SnHPO3 in R3 was studied in r2SCAN+rVV10, where its total spin moment equals 0.00 μB per formula unit.
TcFe$_2$NiO$_6$ in R32, no. 155 was studied in r2SCAN+U, where its magnetic moment per formula unit equals 2.0 μB.
PtNiMg$_2$ in Fm-3m, no. 225 was studied in DFT (r2SCAN) (remark: the magnetic order is undecided), where its magnetic moment equals 0.00 μB/formula unit.
Sn$_3$Sb$_4$ in R-3m, no. 166 was studied in r2SCAN+rVV10, where its net magnetic moment per formula unit equals 0.00 μB.
Co$_2$B (dicobalt boride) in I4/mcm, no. 140 was studied in hybrid DFT (HSE06), where its total magnetic moment equals 2.92 μB per formula unit.
Within DFT (LDA), IrCo in P3m1, no. 156 (remark: another spin order may be lower) is found to have a total magnetic moment of 1.51 μB per formula unit.
Pd$_2$ScSb in Fm-3m, no. 225 was studied in DFT (r2SCAN), where its magnetic moment equals 0.00 μB per formula unit.
MoScO$_4$ in P2/c, no. 13 was studied in r2SCAN+U, where its total magnetic moment equals 0.00 μB per formula unit.